DFT results

Crystal & Space group & System & Method & Result \\
\hline
ordered Ge$_{0.25}$Si$_{0.75}$ & P$\bar{4}$m2, No. 115 & -2.4% biaxial strain in (001), no Poisson relaxation & MACE-MPA-0 (machine-learned potential) & strain energy per atom 14.53 meV per atom; average in-plane stress (tensile positive) -4.918 GPa \\
aluminum chromium oxide (AlCrO$_3$) & R$\bar{3}$, No. 148 & - & PBEsol, quasi-harmonic to first order & orientationally averaged linear TEC α at T = 300 K (GGA-PBEsol) 5.6 10⁻⁶/K; average linear thermal expansion coefficient from 300 to 1000 K calculated with PBEsol 7.5 10⁻⁶/K; thermodynamic Gruneisen parameter γ$_{th}$ from PBEsol at T = 300 K 1.23 \\